Computed values

Y3Cu2Zn2P5 (R-3m) was studied in r²SCAN, where its net magnetization equals 0.00 μB per atom. Within rev-vdW-DF2, graphite (carbon) (P63/mmc) is found to have a polycrystalline shear modulus in the Voigt-Reuss-Hill approximation of 118.5 GPa, a Hill Young's modulus EH of 285.3 GPa, an elastic tensor component C11 of 1069 GPa, an elastic tensor component C12 of 184.5 GPa, an elastic tensor component C13 of -4.20 GPa and an elastic tensor component C33 of 42.93 GPa. When it is measured, the shear modulus is 9.7 GPa (graphite, polycrystal, 298 K, isotropic graphite, extrapolated to zero porosity), the Young's modulus is 1000 GPa (graphite, single crystal, whisker, tensile modulus along whisker axis), the C11 is 1060 GPa (graphite, 298 K, highly ordered pyrolytic graphite, in air), the C12 is 180 GPa (graphite (hexagonal), single crystal), the C13 is 15 GPa (graphite, single crystal, 293 K) and the C33 is 36 GPa (graphite). Y7Mg3Ru4Cl2 (P4mm) was studied in r2SCAN+rVV10, where its intraband plasma frequency maximised over crystal directions equals 3.26 eV and its plasma frequency anisotropy (ωp,max − ωp,min) equals 2.86 eV. Within GGA-PBEsol, silver (Ag) is found to have an a-axis lattice constant of 4.054 Å, a density of 10.75 g/cm^3, an average nearest-neighbor distance of 2.867 Å and a mean Ag–neighbor distance (12 nearest neighbors) of 2.867 Å. As measured, it has a = 4.09 Å (fcc, in calcined multiphase oxide composite powder, XRD Rietveld refinement) and a density of 10.5 g/cm³ (pure).